DFT results

| compound | method | remark | result |
|---|---|---|---|
| 2D heterostructure MoSTe/PtTeS | r²SCAN+rVV10 | unreliable, as it has next to no gap | interface binding energy 18.9 meV/Å^2; interlayer distance 3.51 Å |
| 2D heterostructure Mg(OH)2/PtSeS | r²SCAN+rVV10 | - | interface binding energy 13.8 meV/Å^2; interlayer distance 2.35 Å |
| ZrSe3 on MoSi2N4 | r²SCAN+rVV10 | - | interface binding energy 18.2 meV/Å^2; interlayer distance 3.41 Å; interface dipole 0.0853 eV |
| GeI2 on BiTeBr | r²SCAN+rVV10 | - | interface binding energy 9.49 meV/Å^2; interlayer distance 3.562 Å |
| 2D heterostructure GeI2/GeH | r²SCAN+rVV10 | - | interface binding energy 7.44 meV/Å^2; interlayer distance 2.88 Å; interface dipole -0.0376 eV |
| Bi2Te2Se on HfSSe | r²SCAN+rVV10 | - | interface binding energy 13.8 meV/Å^2; interlayer distance 3.52 Å; interface dipole -0.0845 eV |
| 2D heterostructure BiITe/SnSe2 | r²SCAN+rVV10 | - | interface binding energy 12.2 meV/Å^2; interlayer distance 3.57 Å; interface dipole -0.0816 eV |
| SnSe2 on SnS2 | r²SCAN+rVV10 | - | interface binding energy 12.20 meV/Å^2; interlayer distance 3.472 Å; interface dipole 0.00 eV |
| 2D heterostructure MoSi2N4/WSTe | r²SCAN+rVV10 | - | interface binding energy 19.6 meV/Å^2; interlayer distance 3.57 Å; interface dipole -0.129 eV |
| 2D heterostructure Sb2Te3/PdSe2 | r²SCAN+rVV10 | - | interface binding energy 15.5 meV/Å^2; interlayer distance 3.32 Å; interface dipole -0.105 eV |
| 2D heterostructure Mo0.75W0.25Se2/MoSe2 | r²SCAN+rVV10 | - | interface binding energy 17.28 meV/Å^2; interlayer distance 3.544 Å; interface dipole 0.015 eV |
| 2D heterostructure HfNBr/In2Se3-tet | r²SCAN+rVV10 | - | interface binding energy 12.53 meV/Å^2; interlayer distance 3.541 Å; interface dipole -0.06 eV |